| Formula | Space group | Functional | Result |
|---|---|---|---|
| orthorhombic cesium titanium oxide Cs₂TiO₃ | Cmcm | HSE06 hybrid DFT | calculated energy gap 5.01 eV |
| Cr4Mn2Al3C3 | C2/c | r2SCAN meta-GGA | plasma energy ħω_p 1.42 eV; Fermi velocity vF (rms) 1.75 ×10⁵ m/s; ρ0 × λ 50.0 ×10⁻¹⁶ Ω m²; smallest intraband plasma frequency 0.59 eV; maximum plasma frequency 1.71 eV; ρλ product along the best axis 36.0 ×10⁻¹⁶ Ω m² |
| hexagonal scandium nickel germanide Sc₂Ni₃Ge | P6₃/mmc | r2SCAN meta-GGA | magnitude of the Ni quadrupole coupling constant 6.47 MHz; highest Ni NQR frequency 3.58 MHz; electric field gradient (EFG) Vzz at germanium nuclei -1.03 ×10²¹ V/m²; η of the EFG at Ge 0.00; magnitude of the Ge quadrupole coupling constant 4.90 MHz; highest Ge NQR frequency 0.817 MHz |
| rhombohedral thallium protactinium plutonium selenide Tl₃PaPu₃Se₈ | R3̄m | r2SCAN+rVV10 | magnetic moment 0.00 μB/atom |
| Au10Zn2Bi | Fmmm | r2SCAN meta-GGA | magnitude of the Bi quadrupole coupling constant 229 MHz; highest Bi NQR frequency 36.1 MHz |
| triclinic C₈H₁₁N₅ | P1̄ | r2SCAN+rVV10 | electron density-of-states effective mass 15 m₀; effective DOS Nc (T = 300 K) 1.4e+21 cm^-3; energy separation to the next conduction band 0.19 eV; effective mass (holes) 24 m₀; density of states effective mass of holes 15 m₀; valence-band effective DOS at 300 K 1.5e+21 cm^-3 |
| tetragonal CsKRb₂Mg₄As₄ | I4mm | AM05 | V/N 29.0 Å³ per atom |
| monoclinic rubidium gold iodide RbAuI₃ | C2/m | vdW-DF-cx | formation enthalpy -0.65 eV/atom |
| tetragonal iron aluminum carbide Fe₄Al₂C | I4₁/amd | r2SCAN meta-GGA | electron occupation of the 3d subshell per iron atom 6.8; mean energy of the filled iron 3d states measured from the Fermi level -2.60 eV; electron occupation of the 3p subshell per aluminum atom 2.5; mean energy of the filled aluminum 3p states measured from the Fermi level -4.02 eV; electron occupation of the 2p subshell per carbon atom 3.5; mean energy of the filled carbon 2p states measured from the Fermi level -5.41 eV |
| rhombohedral rubidium holmium protactinium sulfide Rb₃Ho₃PaS₈ | R3̄m | r2SCAN+rVV10 | formation enthalpy -2.12 eV/atom |
| TeO3 | R-3c | r2SCAN meta-GGA | elastic constant C11 231 GPa; elastic constant C12 -20.7 GPa; elastic constant C13 92.0 GPa; elastic constant C33 299 GPa; elastic constant C44 184 GPa; elastic constant C14 -81.6 GPa |
| LiCeI4 | P2/m | r2SCAN+rVV10 | formation enthalpy -1.50 eV/atom |